Computed values

formula; symmetry; theory; Ca-3d N(EF) per eV per Ca atom; Cu-3d N(EF) per eV per Cu atom; Zn-3d N(EF) per eV per Zn atom
ZnCu4Ca; F-43m; r²SCAN; 0.84; 0.16; 0.003